Within r2SCAN, from the elastic constants, 2H delafossite AlCuO2 is found to have a longitudinal elastic wave velocity of the polycrystalline aggregate of 7.72 km/s, a shear-wave speed in the polycrystal of 4.15 km/s and an elastic Debye temperature of 622 K.